At the r²SCAN level, cubic Ru₂CrGe in Fm-3m, no. 225 (at 600 K) shows a median free path of the heat carriers of 13 nm, a median heat-carrier speed of 2.4 km s⁻¹ and a median lifetime of heat-carrying phonons of 5.4 ps.

According to r²SCAN, cubic Ba₂YbSbO₆ in Fm-3m, no. 225 (at 300 K) has a median free path of the heat carriers of 16 nm, a median heat-carrier speed of 2.8 km s⁻¹ and a median lifetime of heat-carrying phonons of 7.5 ps.